{"compound": "BaSi2-type barium digermanide (001)", "method": "RPBE", "remark": "on (001), C next to Ba, O to Ba and Ge", "RPBE energy barrier for dissociative chemisorption of CO2(g) [eV]": 1.024, "RPBE activation energy for CO2* dissociation [eV]": 1.56, "RPBE energy of the CO2 dissociation transition state relative to the gas-phase molecule and clean surface [eV]": 1.02, "DFT-RPBE energy of side-by-side CO2 dissociation products [eV]": 0.49}
{"compound": "monoclinic C19H13N5O2", "space_group": "Cc", "method": "r2SCAN+rVV10", "m* of holes at 15° from the normal to (100) [m₀]": 7.8, "m_h* (15° from c) [m₀]": 10, "hole effective mass along the b axis [m₀]": 23}
{"compound": "Gd5O4(TeO3)2I3", "space_group": "C2/m", "method": "r2SCAN meta-GGA", "Te-site V_zz [×10²¹ V/m²]": -46.1, "quadrupole asymmetry parameter for tellurium": 0.18}
{"compound": "perovskite sodium manganese trifluoride", "method": "r2SCAN+U", "maximum altermagnetic spin splitting [eV]": 0.02, "avg. altermagnetic splitting ΔE_avg [eV]": 0.002, "energy gain of the most stable altermagnetic configuration over the lowest non-altermagnetic one [meV per magnetic atom]": 3.3}
{"compound": "rhombohedral Mg3CdZn2S6", "space_group": "R3m", "system": "Cl substituting for S (site 5 of 6), 1/18 substitution", "method": "r2SCAN meta-GGA", "calculated largest gap near E_F [eV]": 2.496, "calculated E_gap (HOMO-LUMO) [eV]": 0.000}
{"compound": "FeB-type hafnium monosilicide", "method": "HSE06 hybrid DFT", "density of states within about 0.2 eV of the Fermi energy [states/eV per atom]": 0.158}
{"compound": "GaTaF6", "space_group": "Fm-3m", "system": "holes", "method": "r2SCAN with spin–orbit coupling", "peak thermoelectric power factor per relaxation time at 300 K [×10¹⁰ W/(m K² s)]": 15, "peak thermoelectric power factor per relaxation time at 600 K [×10¹⁰ W/(m K² s)]": 31, "peak thermoelectric power factor per relaxation time at 900 K [×10¹⁰ W/(m K² s)]": 35}
{"compound": "tetragonal AgHg2AlS4", "space_group": "I-42m", "system": "Ni substituting for Al, optimal growth conditions for forming the defect", "method": "r2SCAN with HSE06 band edges", "remark": "further charges may be stable", "defect formation energy with E_F halfway between the VBM and CBM [eV]": 0.75}
{"compound": "triclinic MnPd15Se32", "space_group": "P-1", "method": "r2SCAN meta-GGA", "shear modulus [GPa]": 30, "E [GPa]": 74}
{"compound": "Cu2CdGeTe3Se", "space_group": "Cm", "system": "electrons", "method": "HSE06 with spin–orbit coupling", "Seebeck coefficient α for a doping density of 1e+18/cm³ at 600 K [μV/K]": -418, "Seebeck coefficient α for a doping density of 1e+19/cm³ at 600 K [μV/K]": -237, "Seebeck coefficient α for a doping density of 1e+20/cm³ at 600 K [μV/K]": -100}
{"compound": "tetragonal Ba24TiSi7O40", "space_group": "I-4m2", "method": "r2SCAN0", "formation enthalpy [eV/atom]": -3.2}
{"compound": "tetragonal TiMnAl2", "space_group": "P4/mmm", "system": "neutral C in an interstitial position, 32-atom supercell", "method": "r2SCAN meta-GGA", "density of states within about 0.4 eV of the Fermi energy [states/eV per atom]": 0.568, "spin polarization ratio near the Fermi energy [%]": -14.91, "net spin magnetization integrated over the cell [μB]": 29.04, "maximum spin magnetic moment on a single atom [μB]": 3.186}
{"compound": "monoclinic Rb2Si2S5", "space_group": "C2/c", "method": "r2SCAN+rVV10", "b-axis electron effective mass [m₀]": 0.86, "effective mass m_n* for electrons 5° away from the a axis [m₀]": 0.96, "electron mass 5° off the ab-plane normal [m₀]": 4.7}
{"compound": "Ni2SbTe2", "space_group": "P63/mmc", "method": "r2SCAN meta-GGA", "ω_p (E ∥ a) [eV]": 3.9, "plasma frequency ω_p along c [eV]": 2.0}
{"compound": "orthorhombic bismuth thiophosphate", "space_group": "Ibca", "system": "interstitial S", "method": "HSE06 hybrid DFT", "(2+/0) charge transition level above the VBM [eV]": 1.27, "(2+/0) charge transition level below the CBM [eV]": 1.02, "(0/2-) charge transition level above the VBM [eV]": 2.21, "(0/2-) charge transition level below the CBM [eV]": 0.08}
{"compound": "monoclinic Al2Ge2O7", "space_group": "C2/c", "system": "Ge vacancy", "method": "r2SCAN with HSE06 band edges", "remark": "further charges may be stable", "unpaired-electron count n_unp at a net charge of +2": 0.00, "unpaired-electron count n_unp at a net charge of +1": 1, "unpaired-electron count n_unp at a net charge of 0": 0.00, "unpaired-electron count n_unp at a net charge of -2": 0.00, "unpaired-electron count n_unp at a net charge of -4": 0.00}